Simulation summary

SmY₂O₄Cl [P4/mmm] | DFT-PBE | unit cell volume (Z = 1): 141.1 Å³ | volume per atom: 17.63 Å³
TaMn₄Au [F4̄3m] | DFT (LDA) (remark: doubtful) | unit cell volume: 294.0 Å³ | number of formula units Z: 4
BaPdSe [Cmcm] | r2SCANh | unit cell volume (Z = 4): 334.1 Å³ | volume per atom: 27.84 Å³
Sn₃TeSeI₂ [Cm] | hybrid DFT (HSE06) | unit cell volume (14 atoms): 531.4 Å³
ZrTaSi₂ [Pmmm] | DFT-PBE | conventional cell volume: 67.81 Å³ | number of atoms in the cell: 4
CaZn₃Bi₂N₆ [P1] | PET-OMAD-S (machine-learned potential) | volume of the unit cell (Z = 1): 175.3 Å³
GeSnC [P3m1] | PET-OMAD-S (machine-learned potential) | unit cell volume: 107.6 Å³ | number of atoms in the cell: 6 | volume per atom: 17.93 Å³
Rb₂Pt₃PuO₁₂ [R3̄m] | DFT (r2SCAN) | cell volume V (hexagonal axes): 811.6 Å³ | number of atoms in the cell: 54